Calculations on B2 Fe3 Ni3 (space group #4) with r2SCAN yield a states at the Fermi level of 0.56 per eV per atom.
Calculations on Cr5Se6 (space group P-31c) with r2SCAN yield a states at the Fermi level of 0.37 per eV per atom.